Ca2Pd3Au (R-3m, No. 166) / r2SCAN / formation energy: -0.75 eV per atom
YBO3 (Cmcm, No. 63) / r2SCAN / magnetic moment: 0.00 μB per atom